Calculated properties

Crystal, Symmetry, Method, Result
SnZnCo, "Cmcm, #63", r2SCAN, resistivity–mean free path product along the worst axis 59.9 ×10⁻¹⁶ Ω m²
Cu5Zr, "P6/mmm, #191", r2SCAN, resistivity–mean free path product along the worst axis 9.78 ×10⁻¹⁶ Ω m²
PdNiLa2Sb2, "P-6m2, #187", r2SCAN, resistivity–mean free path product along the worst axis 203 ×10⁻¹⁶ Ω m²
ZnPd14Mg, "P4/mmm, #123", r2SCAN, resistivity–mean free path product along the worst axis 10.0 ×10⁻¹⁶ Ω m²
Pt8RuV2, "C2/m, #12", r2SCAN, resistivity–mean free path product along the worst axis 19.1 ×10⁻¹⁶ Ω m²; transport spin polarization Pt 8 %
Au2AgRhSc4, "R-3m, #166", r2SCAN, resistivity–mean free path product along the worst axis 12.5 ×10⁻¹⁶ Ω m²
Sn3Rh4Ge, "Pm, #6", r2SCAN, resistivity–mean free path product along the worst axis 40.7 ×10⁻¹⁶ Ω m²
Ti4CN, "P2_1/c, #14", r2SCAN, resistivity–mean free path product along the worst axis 16.7 ×10⁻¹⁶ Ω m²
PtRhLaSb2, "P4/nmm, #129", r2SCAN, resistivity–mean free path product along the worst axis 43.7 ×10⁻¹⁶ Ω m²
Ti3O, "Cmmm, #65", r2SCAN, resistivity–mean free path product along the worst axis 25.4 ×10⁻¹⁶ Ω m²